First-principles data

r2SCAN+rVV10 run on α-O2Te (space group P41212) finished: net magnetic moment = 0.00 μB per formula unit